HSE06 run on Cs₂CdTe₂ in Ibam finished: formation energy = -1.0 eV atom⁻¹
GGA-PBEsol run on ScAgCuZn in F-43m finished: softest optical mode frequency at q = 0 (negative if unstable) = 102.5 cm-1
r2SCAN+rVV10 run on W₃Se₂S₄ in P3m1 finished: average electron effective mass = 0.45 m₀
HSE06 run on MoAu₇ in P-6m2 finished: volume = 17 Å³ per atom
r²SCAN run on MgSiN₂ in I-42d, pressurized to 15 GPa finished: lattice parameter a = 4.532 Å, c-axis length = 7.658 Å, calculated density = 3.395 g/cm^3, avg. NN distance r_NN = 1.799 Å, average nearest-neighbor distance at the 4-coordinate Mg site = 2.037 Å [measured: MgSiN2 (Pna21) at ambient pressure: density = 3140 kg/m³ (ceramic, 300 K)]
r²SCAN run on Be₂AuAlO₄ in P-3m1 finished: bulk modulus K = 211 GPa
r2SCAN+U shifted to the HSE06 gap run on MnTa₃(PO₄)₆ in P1 finished: direct optical absorption onset E_onset at 1 μm⁻¹ = 4.20 eV, calculated absorption threshold measured from the band-gap energy = 1.17 eV, direct optical absorption onset E_onset at 10 μm⁻¹ = 6.01 eV, absorption coefficient at 589 nm from direct transitions = 0.00 per μm, η_max of an ideal 0.5 μm thick solar cell (direct transitions only) = 0.5 %
r2SCAN+rVV10 run on CuAlCOCl4 in P-1 finished: average electron effective mass = 18.00 m₀
HSE06 run on CdZn₂Te₃ in Cc, (101)-oriented surface, terminated by Te over CdZn₂Te, from the bulk band edges finished: surface ionization energy = 5.7 eV
r²SCAN run on ScFeSi₂ in Pbam finished: volume scaling exponent of the magnetic moment = 3.09, B = 123 GPa
r2SCAN+rVV10 run on C₃H₄N₉O₃Rb in P-1 finished: E_hull = 449 meV atom⁻¹, crystal binding energy relative to isolated atoms = 4.40 eV atom⁻¹, calculated density = 2.19 g/cm^3
r²SCAN run on α-CoC₄N₆, (100)-oriented surface, terminated by N (out of 3 N) over half a plane of C, 2 N (out of 3 N) and Co finished: position of filled surface states above the valence band edge = 0.21 eV, azimuthally averaged tensile surface stress = 0.2 N/m